DFT results

Q: What does DFT-PBEsol give for KNaNb2O6 in P4mm (1/1 superlattice) (remark: doubtful: two programs disagree under PBEsol)?
A: The photon energy at which the absorption coefficient reaches 10 μm⁻¹ is 2.626 eV.

Q: What does M06-SX give for PbNb2O6 in Pmma (in the BaNb2O6 lattice)?
A: The photon energy at which the absorption coefficient reaches 10 μm⁻¹ is 4.519 eV, the optical reflectance for 589 nm light is 16.17 %, the n at 589 nm is 2.345, the extinction coefficient at 589 nm is 0.000, the n at 193 nm is 2.707 and the extinction coefficient at 193 nm is 1.635.
When unstrained PbNb2O6 (phase not stated) is measured, the refractive index is 2.43 (at 671 nm, middle principal value).

Task: estimate the DFT-PBEsol result for MgY2HfO6 in R3.
Answer: photon energy at which the absorption coefficient reaches 10 μm⁻¹ 5.097 eV, optical reflectance for 589 nm light 13.16 %, n at 589 nm 2.139, extinction coefficient at 589 nm 0.000, n at 193 nm 2.613 and extinction coefficient at 193 nm 1.159

Q: What does EV93 give for Al2SbAs in Cmmm (3/3 superlattice)?
A: The photon energy at which the absorption coefficient reaches 10 μm⁻¹ is 2.567 eV, the optical reflectance for 589 nm light is 33.11 %, the n at 589 nm is 3.707, the extinction coefficient at 589 nm is 0.117, the n at 193 nm is 0.964 and the extinction coefficient at 193 nm is 2.423.